DFT results

CsNaHgS2 [Cmme] by r2SCAN+rVV10 shifted to the HSE06 gap → refractive index at 589 nm for light polarized along a 2.03, refractive index at 589 nm for light polarized along b 2.24, index of refraction for c-polarized light (589 nm) 2.21
CsIrTe₂ [R3m, no. 160] by r2SCAN+rVV10 → E_above_hull 59 meV per atom, E_coh 3.97 eV/atom, ρ 7.93 g/cm3, energy of formation including the spin-orbit interaction -0.609 eV/atom
Ag₂SSe₂Te [Cc, no. 9] by HSE06 → high-frequency dielectric constant 10.9, optical refractive index 3.30, n_max − n_min 0.207, electronic zero-frequency reflectivity R(0) 0.286, αe 26.0 Å³ per formula unit
C49 titanium disilicide [Cmcm, no. 63], evaluated at temperature T = 300 K by r²SCAN → v_median of heat carriers along the axis of smallest κ 3.3 km s⁻¹, median lifetime of phonons carrying heat along the worst-conducting direction 9.5 ps
1T-hafnium(IV) telluride [P3̄m1, no. 164], selenium-on-tellurium substitution (Se_Te), site fraction 1/18 by HSE06+D3(BJ) → electronic DOS in a window of about ±0.4 eV centered on the Fermi energy 0.163 states/eV per atom
Ag₄CuS₂ [R3̄m, no. 166], (0001) face, t_film = 14.2 Å by LDA → electron work function 4.84 eV
Cl₅PuRb [C2/c, no. 15] by r2SCAN+U → on-site magnetic moment m_Pu 3.84 Bohr magnetons
Cl₄CuGaTe₄ [P2₁/c, no. 14] by r2SCAN+rVV10 → conduction-band density-of-states effective mass 4.6 m0, electron effective density of states (Nc) at 300 K 2.4e+20 cm^-3, energy difference between the first and second conduction bands 0.00 eV, hole mass 0.72 m0, mh* (DOS) 3.3 m0, effective valence band density of states (300 K) 1.5e+20 cm^-3
diamond cubic Si [Fd-3m], Ge on Si's site, in the growth that favours it most by r2SCAN with HSE06 band edges → defect formation energy ΔHD,q (q = 0, EF = EV) 0.06 eV
CaPd₃ [R3̄m, no. 166] by r²SCAN → average Bader charge of Ca 1.41 e, average Bader charge of Pd -0.47 e
Al₃Ge₄La₂ [Cmce, no. 64], (101) face, La termination above Ge by r²SCAN → tensile surface stress τ averaged over in-plane directions 0.9 N/m
InS₆Sc₃ [R3, no. 146] by HSE06 → mean atomic volume 21.4 Å³/atom
UCu4Ag [F-43m] by r²SCAN → net spin moment 0.00 μB/atom
AuGeLa₄ [Pnma, no. 62] by r²SCAN → calculated bandgap 0.00 eV
ThNF (thorium nitride fluoride) [R3̄m, no. 166], fluorine self-interstitial (Fᵢ) by r2SCAN with HSE06 band edges → acceptor ionization energy (0/-) 0.04 eV
RbSb(CO3)2 [C2/c] by HSE06 → calculated smallest direct gap 5.88 eV, calculated electronic band gap Eg with SOC included 5.72 eV, calculated minimum direct band gap with spin-orbit coupling 5.81 eV
Cl₆Cu₂Fr [C2/m, no. 12] by r2SCAN+rVV10 → net spin moment 0.00 μB/atom
NaTlSiF6 [P312] by r²SCAN → calculated bandgap 5.96 eV
hexagonal lanthanum sesquioxide, nitrogen–zirconium defect pair (N_O–Zr_La) by HSE06 → metastable donor level (+/0) above Ev 1.89 eV, metastable donor ionization energy (+/0) 3.42 eV, metastable acceptor ionization energy (0/-) 4.91 eV, metastable acceptor level (0/-) below Ec 0.39 eV, metastable double acceptor level (-/2-) above Ev 4.91 eV, metastable double acceptor level (-/2-) below Ec 0.39 eV
UOTe [P4/nmm] by r²SCAN → DOS at EF 0.23 per eV per atom
CaLa₂O₆Zr [R3̄, no. 148] by PBEsol → θD from elastic constants 423.4 K
Mo2SSeTe2 [R3m], +1.2% biaxial strain in the (0001) plane by rVV10 → softest optical mode frequency at q = 0 (negative if unstable) 25.88 cm⁻¹
HgMgO₂ [R3̄m, no. 166], +2% [11̄00] uniaxial strain by HSE06+BSE → lowest direct exciton binding energy 0.639 eV, real part of the complex refractive index at 589 nm with excitonic effects 2.393
AlB₂Y₂ [Cmmm, no. 65] by r²SCAN → shear modulus 78.0 GPa, Young's modulus (Y) 186 GPa, Poisson's ratio 0.19, ρ 4.56 g/cm3, bulk modulus 95.4 GPa, universal anisotropy index (5G_V/GR + KV/KR − 6) 2.4
Ag₂Ga₁₂Mg₅ [C2/m, no. 12] by r²SCAN → average QTAIM atomic volume of Mg 6.9 Å^3, average QTAIM atomic volume of Ag 20.4 Å^3, average QTAIM atomic volume of Ga 22.9 Å^3
Ba₄MnO₁₂Sn₃ [Im3̄m, no. 229] by r2SCAN+SOC → spin magnetisation 0.13 T
Ba₂Ge₄Ni₅ [C2/m, no. 12] by r²SCAN → nearest-neighbour Ni–Ge distance 2.28 angstrom, first-neighbor distance r(Ni–Ni) 2.47 angstrom, nearest-neighbour Ba–Ge distance 3.37 angstrom
C₂In₂Ta₃Ti [P3m1, no. 156] by r²SCAN → electric field gradient Vzz at Ti 2.14 ×10²¹ V/m², asymmetry parameter η of the Ti EFG tensor 0.00, magnitude of e²qQ/h at the Ti site 12.8 MHz, highest NQR transition frequency for Ti 2.74 MHz
BaGa₂SnZn [Imm2, no. 44] by r²SCAN → abs. cross section per particle volume (small sphere in water, 400–700 nm) 12 μm²/μm³, abs. cross section per particle volume (small sphere in water, 700–1350 nm) 4.5 μm²/μm³
K2PtAs2Se6 [P-3] by r2SCAN+rVV10 → mh* (ab plane) 1.8 m0, hole effective mass along the c axis 1.6 m0
InN₆Y₅ [P2/m, no. 10], (010)-plane biaxial strain: +0.8% by evGW0@r2SCAN → calculated bandgap 1.26 eV
CsRbAuP [Ama2] by r²SCAN (remark: doubtful) → static dielectric constant ε0 13.7